orthorhombic Co2PtNi (#38), under biaxial strain of -4.5% in the (100) plane; PBEsol+DMFT; electronic specific heat coefficient 55.88 mJ/(mol K²)
orthorhombic Ba2Pt2Ag (#71); r²SCAN; convex hull distance ΔE_hull 28 meV atom⁻¹; energy of cohesion 4.35 eV per atom; D(EF) 0.32 per eV per atom; Sommerfeld parameter γ from the bare DOS at EF 3.80 mJ/(mol K²); density 9.74 g/cc; formation energy with SOC -0.655 eV per atom
cubic Sr2FeAsO6 (#225); r2SCAN+U; vibrational entropy at 50 K 10 J/(mol K); vibrational entropy at 100 K 48 J/(mol K); vibrational entropy at 200 K 134 J/(mol K); vibrational entropy at 298 K 207 J/(mol K); vibrational entropy at 600 K 360 J/(mol K); vibrational entropy at 1000 K 482 J/(mol K)
tetragonal YAg2Zn2 (#139); r²SCAN; convex hull distance ΔE_hull 72 meV atom⁻¹; energy of cohesion 2.81 eV per atom; D(EF) 0.48 per eV per atom; Sommerfeld parameter γ from the bare DOS at EF 5.65 mJ/(mol K²); density 7.53 g/cc